* Rb$_4$Fe$_{10}$O$_{17}$ (R3): DFT-r2SCAN crystallographic density D$_x$ 5.13 g/cm³, energy above the lowest-energy combination of other phases 53 meV atom⁻¹, cohesive energy E$_c$ 4.85 eV per atom
* PtXeF$_6$ (P-1): r2SCAN+D4 crystallographic density D$_x$ 5.46 g/cm³, energy above the lowest-energy combination of other phases 6 meV atom⁻¹